KTl3In4Te8 in P422, (310) surface; r2SCAN+rVV10; surface formation energy 0.36 J/m^2